DFT results

CuInSi2As4 [I-4]
functional: a calculation of effective masses (r²SCAN on HSE06's structure, without spin-orbit coupling)
hole mass in the lightest direction: 0.30 mₑ
hole mass in the heaviest direction: 0.49 mₑ
holes' distance to the next band at their edge: 0.16 eV
electrons' least distance to the next band, among the states near their edge: 0.21 eV
holes' least distance to the next band, among the states near their edge: 0.09 eV
mean mass of the heavier carrier in r2SCAN: 0.41 mₑ

Cd3AsSeCl [Cm]
functional: r²SCAN
hole mass in the lightest direction: 0.17 mₑ
hole mass in the heaviest direction: 4.70 mₑ
density-of-states mass of the holes: 1.10 mₑ
holes' distance to the next band at their edge: 0.90 eV
holes' least distance to the next band, among the states near their edge: 0.53 eV
distance from the holes' edge to the other spin's: 0.00 eV

ZnHfSe3 [Cmc21]
functional: a calculation of effective masses (r²SCAN on HSE06+D3's structure, without spin-orbit coupling)
hole mass in the lightest direction: 0.60 mₑ
hole mass in the heaviest direction: 1.38 mₑ
holes' distance to the next band at their edge: 0.01 eV
electrons' least distance to the next band, among the states near their edge: 0.19 eV
holes' least distance to the next band, among the states near their edge: 0.00 eV
distance from the electrons' edge to the other spin's: 0.00 eV

Ba2TeO5 [P4/mmm]
functional: a calculation of effective masses (r²SCAN on HSE06's structure, without spin-orbit coupling)
hole mass in the lightest direction: 1.74 mₑ
hole mass in the heaviest direction: 25.89 mₑ
holes' distance to the next band at their edge: 0.35 eV
least vertical distance from the electrons' band to the next, near its edge, in r2SCAN: 1.82 eV
holes' least distance to the next band, among the states near their edge: 0.29 eV

In3AlAs2Te3 [Cm]
functional: a calculation of effective masses (r²SCAN on HSE06's structure, without spin-orbit coupling)
hole mass in the lightest direction: 0.25 mₑ
density-of-states mass of the holes: 1.64 mₑ
holes' distance to the next band at their edge: 1.04 eV
holes' least distance to the next band, among the states near their edge: 0.74 eV

Li4FeSb2 [P4_122]
functional: r²SCAN
hole mass in the lightest direction: 0.35 mₑ
hole mass in the heaviest direction: 0.88 mₑ
density-of-states mass of the holes: 0.87 mₑ
holes' distance to the next band at their edge: 0.34 eV
holes' least distance to the next band, among the states near their edge: 0.13 eV
distance from the holes' edge to the other spin's: 0.00 eV

RaAc2Sn3O10 [P4/mmm]
functional: a calculation of effective masses (r²SCAN on HSE06's structure, without spin-orbit coupling)
hole mass in the lightest direction: 3.65 mₑ
hole mass in the heaviest direction: 13.66 mₑ
holes' distance to the next band at their edge: 0.23 eV
electrons' least distance to the next band, among the states near their edge: 1.02 eV
holes' least distance to the next band, among the states near their edge: 0.00 eV

Ba2CdWO6 [C2/m]
functional: a calculation of effective masses (r²SCAN on HSE06's structure, without spin-orbit coupling)
hole mass in the lightest direction: 0.91 mₑ
hole mass in the heaviest direction: 1.08 mₑ
holes' distance to the next band at their edge: 0.30 eV
electrons' least distance to the next band, among the states near their edge: 0.39 eV
holes' least distance to the next band, among the states near their edge: 0.00 eV

CdZnO2 [I-42d]
functional: a calculation of effective masses (r²SCAN on HSE06's structure, without spin-orbit coupling)
hole mass in the lightest direction: 1.62 mₑ
hole mass in the heaviest direction: 1.62 mₑ
holes' distance to the next band at their edge: 0.03 eV
electrons' least distance to the next band, among the states near their edge: 4.90 eV
holes' least distance to the next band, among the states near their edge: 0.00 eV
mean mass of the heavier carrier in r2SCAN: 1.62 mₑ

YSbO4 [P2/c]
functional: a calculation of effective masses (r²SCAN on HSE06's structure, without spin-orbit coupling)
hole mass in the lightest direction: 2.30 mₑ
hole mass in the heaviest direction: 5.37 mₑ
holes' distance to the next band at their edge: 0.11 eV
electrons' least distance to the next band, among the states near their edge: 1.97 eV
holes' least distance to the next band, among the states near their edge: 0.00 eV
distance from the electrons' edge to the other spin's: 0.00 eV